Computed values

Cu₂CdSnSeTe₃ (Ama2) was studied in DFT (PBEsol), where its energy difference ΔE with respect to the Cm ordered configuration equals 5.960 meV/atom.